1. EuRh$_6$Si$_4$ in P$\bar{6}$m2, hexagonal, europium-151 Mössbauer spectra: DFT (r2SCAN) isomeric shift of Eu referred to EuF$_3$ -5.4 mm/s, quadrupole coupling eQV_zz at the Eu site -8.20 mm/s, EFG tensor eigenvalue V$_{zz}$ for Eu -6.53 ×10²¹ V/m², η of the EFG at Eu 0.00